Q: What does r²SCAN and HSE06 give for CuCr4VSe8 (F-43m)?
A: The static εr is 16.1.

Task: estimate the r2SCAN result for orthorhombic SrSF (Cmce).
Answer: static εr 8.5